Computed values

With DFT-r2SCAN, we obtain for orthorhombic PuMoC2 (Pnma) a net magnetic moment of 0.00 μB/atom.
Calculations on CdTe(001) covered by TiSi with r2SCAN with HSE06 band edges (remark: this method failed a lab check: a barrier's change between two contacts on one III–V crystal; this method failed a lab check: a barrier's change between two nitrides or other such compounds on Si or Ge) yield an electron barrier of 0.656 eV and a hole barrier of 0.587 eV.
Calculations on tetragonal SrAg4Sn2 (P42/mnm) with DFT-r2SCAN yield a states at the Fermi level per eV per atom of its element (Sr 4d) of 0.54, a states at the Fermi level per eV per atom of its element (Ag 4d) of 0.090, a states at the Fermi level per eV per atom of its element (Sn 5s) of 0.032 and a states at the Fermi level per eV per atom of its element (Sn 5p) of 1.05.
With r2SCAN+rVV10, we obtain for orthorhombic Ba2ZnPuS5 (Cmc21) an electron mass (along a) of 4.0 m_e, an electron mass (along b) of 11 m_e and an electron mass (along c) of 36 m_e.
Calculations on a Bi_Ti center in tetragonal K2TiNbO6 (P4mm) (1 in 4) with DFT-PBEsol yield a density of states within about 0.4 eV of the Fermi level of 0.405 states/eV per atom, a spin polarisation near the Fermi level of -23.64 %, a net spin moment of the cell of 2.192 μB and a largest spin moment on one atom of 0.275 μB.
With r2SCAN+rVV10 and r2SCAN, we obtain for monoclinic BaSiS3 (C2/c) an electron Frohlich coupling of 3.88, an electron polaron binding of 114 meV, a hole Frohlich coupling of 3.49, a hole polaron binding of 102 meV, a hole polaron mass of 3.2 m_e and a mean longitudinal polar phonon of 28 meV.
In experiments on FeTaO4 (P42/mnm), the ordered moment is 2.96 μB (for Fe, 77 K). With DFT-HSE06, we obtain for orthorhombic FeTaO4 (Pnc2) a sizes of the largest moments within atomic spheres (Fe) of 4.04 μB.
Calculations on tetragonal Ba5Sb2O2 (P4/mmm) with r2SCAN+rVV10 yield a formation energy of -2.00 eV/atom.